crystal & symmetry & system & functional & surface electron affinity (EA) [eV] \\
\hline
(1 1 0) MoZrScO6 surface & P42nm, no. 102 & terminated by O over 2 O, from the bulk band edges & r2SCAN+U & 4.66 \\
SrGe7P12 & R-3 & (11-20) surface, ending in half a plane of SrGe over P, from the bulk band edges & HSE06 & 3.42 \\
NaCr3O8 & C2/m & (001) surface, ending in half a plane of Na over O, from the bulk band edges & r2SCAN+U & 4.05 \\
(0 1 0) MoBaO4 surface & C2/m, no. 12 & terminated by a half layer of O over Ba, Mo (out of MoO2), 2 O (out of MoO2), a half layer of O and Ba2Mo2O4, from the bulk band edges & HSE06 & 2.63 \\
Ba2HgS3 & Pnma & (100) surface, ending in Ba over S (out of HgS), Ba, S, Hg (out of HgS) and S, from the bulk band edges & r2SCAN+rVV10 & 1.38 \\
(1 1 0) HgMg3Se4 surface & P-43m, no. 215 & terminated by Mg2Se2 over MgHgSe2, from the bulk band edges & HSE06 & 4.18 \\
(1 1 1) fluorite-type PbF2 surface & - & terminated by F over Pb, from the bulk band edges & r2SCAN & 2.09 \\
MgZnO2 & Pna21 & (110) surface, ending in ZnO over MgO, from the bulk band edges & r2SCAN & 3.36 \\
CdGa2HfO6 & P-3m1 & (11-20) surface, 3.4 Å film & r2SCAN & 3.90 \\
LiCaMgSiN3 & C2/m & (11-2) surface, ending in Li over MgSiN, from the bulk band edges & HSE06 & -0.41 \\
Pb4SnSSe4 & I4/m & (100) surface, 9.5 Å film & LDA & 3.84 \\
(0 0 1) Ca5Se4Te surface & I4/m, no. 87 & 11.9 Å slab & PBEsol+D3 & 2.38 \\
(1 1 -1) Cu2B2SeS3 surface & C2, no. 5 & terminated by S over CuB, from the bulk band edges & r2SCAN & 3.35 \\
RbGeO6I & P312 & (11-20) surface, 7.6 Å film & MGGAC & 4.79 \\
(1 1 0) ZnMg3Te4 surface & P-43m, no. 215 & terminated by MgZnTe2 over Mg2Te2, from the bulk band edges & HSE06 & 3.45 \\
(0 1 3) Pd3Na2O4 surface & Immm, no. 71 & terminated by NaO over Pd, from the bulk band edges & HSE06 & 2.52 \\